First-principles data

Compound  Space group  Functional  Remark  Result
BaGe  Cmcm, no. 63  r2SCAN + spin-orbit coupling  The undoped crystal's own electrons and holes change the coefficient by 10 μV/K or more up to 10²⁰ per cm³ at 300 K, up to 10²¹ at 600 K and up to 10²¹ at 900 K, and the second set's often at heavier doping and lower temperature too. Those values, of which some even have their sign reversed, hang on the overlap, and on giving electrons and holes the same relaxation time. r2SCAN can close a real gap. HSE06 gives these bands no gap  σ/τ (undoped, 300 K) 68 ×10¹⁸ per Ω m s; σ/τ (undoped, 600 K) 71 ×10¹⁸ per Ω m s; σ/τ (undoped, 900 K) 76 ×10¹⁸ per Ω m s
bulk Janus 2H-MoSeS  -  HSE06 + spin-orbit coupling  -  undoped electrical conductivity over relaxation time along the a axis at 900 K 0.0029 ×10¹⁸ per Ω m s; conductivity-to-relaxation-time ratio (undoped, c direction, 900 K) 0.0023 ×10¹⁸ per Ω m s